gamma AlTi
functional: PET-OMat-S (machine-learned potential)
cell volume (Z = 1): 32.46 Å³

triclinic C$_{16}$H$_{10}$ZnN$_{4}$O$_{2}$ (P-1, triclinic)
functional: HSE06+D3
volume of the unit cell (33 atoms): 330.6 Å³
volume per atom: 10.02 Å³

hexagonal ILi (P6$_{3}$/mmc, hexagonal)
functional: HSE06
volume of the conventional unit cell: 127.3 Å³
number of atoms in the cell: 4
volume per atom: 31.83 Å³

C54 TiSi2 (Fddd)
functional: r²SCAN
cell volume V: 335.7 Å³
number of formula units Z: 8

PbFCl-type ClFSr
functional: r²SCAN
unit cell volume: 118.8 Å³
number of formula units Z: 2

andalusite (Al$_{2}$O$_{5}$Si)
functional: GGA-PBEsol
cell volume: 344.8 Å³
number of atoms in the cell: 32

Cd3ZnSe4 (P3m1)
functional: MACE-MPA-0 (machine-learned potential)
unit cell volume: 228.4 Å³
number of formula units Z: 1

orthorhombic Ca$_{4}$InSi$_{3}$ (Pmm2, orthorhombic)
functional: r²SCAN
unit cell volume: 204.9 Å³
number of formula units Z: 1

hexagonal Al$_{6}$Ga$_{2}$Mn (P-62m, hexagonal)
functional: HSE06
unit cell volume (9 atoms): 139.9 Å³
volume per atom: 15.55 Å³

monoclinic C$_{2}$N$_{2}$S$_{4}$Sc$_{5}$Y$_{3}$ (Cm, monoclinic)
functional: r2SCAN+D3(BJ)
unit cell volume (Z = 2): 509.8 Å³
volume per atom: 15.93 Å³

orthorhombic I$_{8}$N$_{3}$Na$_{9}$ (Immm, orthorhombic)
functional: GGA-PBE
unit cell volume (40 atoms): 1254 Å³

rhombohedral As$_{3}$GaIn$_{4}$Sb$_{2}$ (R3m, rhombohedral)
functional: GGA-PBE
volume of the conventional unit cell (hexagonal axes): 935.7 Å³
number of atoms in the cell: 30

monoclinic AuCuInIrSc$_{4}$ (P2/m, monoclinic)
functional: SevenNet-l3i5 (machine-learned potential)
volume of the unit cell (16 atoms): 310.7 Å³

rhombohedral Au$_{4}$CaY$_{2}$Zn (R-3m, rhombohedral)
functional: r²SCAN
unit cell volume (hexagonal axes): 511.0 Å³
number of atoms in the cell: 24

Ba3Cu2Sn7 (Cmmm)
functional: r²SCAN
cell volume: 683.8 Å³
number of formula units Z: 2

monoclinic BiGePd$_{2}$ (Cm, monoclinic)
functional: GGA-PBE
unit cell volume: 310.7 Å³
number of formula units Z: 4

tetragonal KLaO$_{6}$SnZr (I-4, tetragonal)
functional: r²SCAN
cell volume V (20 atoms): 271.8 Å³
volume per atom: 13.59 Å³

hexagonal InS$_{3}$Sc (P6$_{3}$/mmc, hexagonal)
functional: MACE-MPA-0 (machine-learned potential)
cell volume V (Z = 2): 234.5 Å³
volume per atom: 23.45 Å³

D022 TaNi3 (I4/mmm)
functional: EAM (force field)
unit-cell volume: 94.83 Å³
number of formula units Z: 2

rhombohedral Cd$_{3}$MgSTe$_{3}$ (R3m, rhombohedral)
functional: LDA
volume of the unit cell (hexagonal axes): 743.4 Å³
number of formula units Z: 3

tetragonal Li$_{2}$NbS$_{6}$Ta (P4/m, tetragonal)
functional: GGA-PBEsol
unit-cell volume: 191.3 Å³
number of formula units Z: 1
volume per atom: 19.13 Å³

Ge4Si7C (P3m1)
functional: HISS
cell volume: 227.9 Å³
number of formula units Z: 1

tetragonal AlInLa$_{2}$O$_{2}$Sr$_{4}$ (I4/mmm, tetragonal)
functional: r²SCAN
cell volume V: 540.9 Å³
number of formula units Z: 2
volume per atom: 27.05 Å³

tetragonal CdHg$_{4}$Se$_{2}$Te$_{3}$ (I-4m2, tetragonal)
functional: PET-MAD-S 1.6 (machine-learned potential)
unit cell volume: 662.1 Å³
number of atoms in the cell: 20

orthorhombic HO$_{2}$V (Cmcm, orthorhombic)
functional: GGA-PBEsol
cell volume V (16 atoms): 134.6 Å³

tetragonal FeRu$_{2}$Ta (P4/mmm, tetragonal)
functional: PET-OMat-S (machine-learned potential)
conventional cell volume (4 atoms): 56.92 Å³
volume per atom: 14.23 Å³

monoclinic Pb$_{3}$Sn (C2/m, monoclinic)
functional: GGA-PBEsol
cell volume (Z = 2): 233.6 Å³

monoclinic AgCuSr$_{2}$Zn (Cm, monoclinic)
functional: GGA-PBEsol
volume of the unit cell: 245.2 Å³
number of formula units Z: 2

tetragonal O$_{6}$SnSr$_{2}$Zr (P4/mmm, tetragonal)
functional: SevenNet-l3i5 (machine-learned potential)
cell volume (Z = 1): 143.6 Å³

cubic BBeMg (F-43m, cubic)
functional: GGA-PBE
volume of the unit cell: 142.7 Å³
number of formula units Z: 4

rhombohedral La$_{2}$MgO$_{6}$Sn (R-3, rhombohedral)
functional: GGA-PBEsol
volume of the unit cell (hexagonal axes, 30 atoms): 382.9 Å³

SrCu9Ge4 (I4/mcm)
functional: r²SCAN
cell volume (56 atoms): 801.9 Å³